Simulation summary

We ran r2SCAN+rVV10 on CsNaPbF₆ [P312, #149] and found that its calculated energy band gap is 4.49 eV.

When InTeS [P21/c] is calculated with MVS, the calculated energy band gap is 0.00 eV.

Experiment gives SiO2 (phase not stated) a band gap of 9.0 eV (300 K). When coesite (SiO2) [C2/c] is calculated with HSE06, the calculated energy band gap is 7.71 eV.

When Sr10MgCd [I4/mmm] (on the lattice of Ca10MgCd) is calculated with v2-sregTM, the calculated energy band gap is 0.00 eV.

We ran HSE06 on a configurationally random alloy of BiLaO₂Te [I4/mmm, #139] and found that its calculated energy band gap is 1.67 eV.

When GdOCl [P4/nmm] (-1.5% uniaxial strain along [001]) is calculated with GAM, the calculated energy band gap is 2.17 eV.

We ran HSE06 on Li₂AgCrF₈ [Cmmm, #65] and found that its calculated energy band gap is 2.44 eV.

We ran r2SCAN+D3(BJ) on Ba2Ge2AsP3 [C2] and found that its calculated energy band gap is 0.70 eV.

When Sr2(VO)3(SeO3)5 [Pnma] is calculated with PBE0, the calculated energy band gap is 4.86 eV.

We ran HSE06 on CaYPd4Ga2 [P-6m2] and found that its calculated energy band gap is 0.00 eV.

When CuAgAl₂S₃Te [Cm, #8] is calculated with SCAN0, the calculated energy band gap is 2.95 eV.

We ran evGW@r2SCAN on InGa₂AlSb₄ [P4̄2m, #111] ((001) in-plane biaxial strain of -1%) and found that its calculated energy band gap is 0.97 eV.

When BaCu₂HfS₄ [I222, #23] is calculated with HSE06, the calculated energy band gap is 2.36 eV.

When Sn₂WO₅ [P2₁/c, #14] is calculated with r2SCAN+rVV10, the calculated energy band gap is 2.21 eV.

We ran HSE06 on ScZrMoO₆ [P4₂nm, #102] and found that its calculated energy band gap is 2.07 eV.

We ran r2SCANh on CuCdGeO₄ [P4₁22, #91] and found that its calculated energy band gap is 2.15 eV.